Simulation summary

1. silver magnesium fluoride (Ag3Mg2F7) (space group I4/mmm, No. 139): DFT-r2SCAN NN Mg–F separation 1.95 Å, NN Ag–F separation 2.29 Å
2. strontium peroxide (space group Immm, No. 71), constrained to the CaO2 lattice: DFT-PBEsol calculated bandgap energy 2.13 eV
3. iridium ditelluride (space group C2/m, No. 12): DFT-r2SCAN Ir 5d projected DOS at the Fermi level (states/eV per Ir atom) 0.18, Te 5s projected DOS at the Fermi level (states/eV per Te atom) 0.021, Te 5p projected DOS at the Fermi level (states/eV per Te atom) 0.14
4. lanthanum iridium boride (LaIrB) (space group Cmce, No. 64): DFT-r2SCAN L* 72, a* value 0.00, color parameter b* -2, chroma C* 2